Crystal  Space group  Case  Method  Result
Rb$_{2}$Pd$_{3}$Se$_{4}$  Fmmm, No. 69  at the lattice parameters of Cs$_{2}$Pd$_{3}$Se$_{4}$  HSE06  ⟨d$_{NN}$⟩ 2.750 Å; average nearest-neighbor distance at the 17-coordinate Rb site 3.994 Å
AgGaTe$_{2}$  P3m1, No. 156  at the lattice parameters of InGaTe$_{2}$  r2SCAN+rVV10  ⟨d$_{NN}$⟩ 2.629 Å; average nearest-neighbor distance at the 4-coordinate Ag site 2.705 Å
Ca$_{4}$SnSiO$_{8}$  Cmmm, No. 65  at the lattice parameters of Ca$_{4}$SiGeO$_{8}$  HSE06  ⟨d$_{NN}$⟩ 1.922 Å; average nearest-neighbor distance at the 6-coordinate Sn site 1.963 Å
Sc$_{2}$AsSe  -  (11$\bar{2}$0)-oriented film, approximately 10 Å thick, {110} in cubic notation, with lutetium replacing the outermost scandium  PBEsol  ⟨d$_{NN}$⟩ 2.670 Å; vertical distance between the top and bottom atoms 8.056 Å; minimum distance d$_{min}$ from a substitution site to any atom in the rest of the slab 2.634 Å
TaZr$_{4}$W$_{5}$  P4/mmm, No. 123  at the lattice parameters of TaNb$_{4}$W$_{5}$  r²SCAN  ⟨d$_{NN}$⟩ 2.783 Å; average nearest-neighbor distance at the 8-coordinate Zr site 2.807 Å
BaCdIn$_{3}$  I$\bar{4}$m2, No. 119  +2% axial strain along [100] at fixed cross-section  r²SCAN  ⟨d$_{NN}$⟩ 3.085 Å; shortest Ba–neighbor distance in the first coordination shell 3.766 Å; distance from barium to the furthest atom in its first coordination sphere 3.983 Å
Ba$_{2}$Rh$_{2}$Si  R$\bar{3}$m, No. 166  at the lattice parameters of Ba$_{2}$Rh$_{2}$Ga  r²SCAN  ⟨d$_{NN}$⟩ 2.768 Å; average nearest-neighbor distance at the 6-coordinate Si site 2.582 Å
In$_{2}$Sb$_{2}$STe$_{5}$  -  two-dimensional crystal  PBEsol  ⟨d$_{NN}$⟩ 2.855 Å; vertical distance between the top and bottom atoms 7.020 Å; a-axis lattice constant 4.151 Å; lattice constant b 7.169 Å; average nearest-neighbor distance at the 6-coordinate In site 2.903 Å
ordered AlP$_{0.5}$As$_{0.5}$  P$\bar{4}$m2, No. 115  (110)-plane biaxial strain: -3%, cell clamped out of plane  r²SCAN  ⟨d$_{NN}$⟩ 2.358 Å; shortest Al–neighbor distance in the first coordination shell 2.338 Å; distance from aluminum to the furthest atom in its first coordination sphere 2.393 Å
Pt$_{3}$Ag$_{2}$  -  (0001)-oriented film, ~12 Å thick, outermost Pt replaced by Ru  PBEsol  ⟨d$_{NN}$⟩ 2.751 Å; vertical distance between the top and bottom atoms 9.376 Å; minimum distance d$_{min}$ from a substitution site to any atom in the rest of the slab 2.807 Å
Hf$_{2}$IrAl$_{3}$  P6$_{3}$/mmc, No. 194  (10$\bar{1}$0) surface, 4.5 Å thick film  r²SCAN  ⟨d$_{NN}$⟩ 2.707 Å; slab thickness d between the centres of the outermost atoms 3.199 Å; shortest nearest-neighbor distance 2.556 Å
ordered CdS$_{0.2}$Se$_{0.8}$  I$\bar{4}$m2, No. 119  (100) surface, 6.4 Å thick film  HSE06  ⟨d$_{NN}$⟩ 2.575 Å; slab thickness d between the centres of the outermost atoms 4.658 Å; shortest nearest-neighbor distance 2.483 Å
Cu$_{3}$TaSe$_{4}$  P$\bar{4}$3m, No. 215  at the lattice parameters of Cu$_{3}$AsSe$_{4}$  r²SCAN  ⟨d$_{NN}$⟩ 2.402 Å; average nearest-neighbor distance at the 4-coordinate Ta site 2.430 Å
Pb$_{4}$GeSe$_{5}$  I4, No. 79  (110) surface, 13.4 Å thick film  r²SCAN  ⟨d$_{NN}$⟩ 2.762 Å; slab thickness d between the centres of the outermost atoms 11.96 Å; shortest nearest-neighbor distance 2.527 Å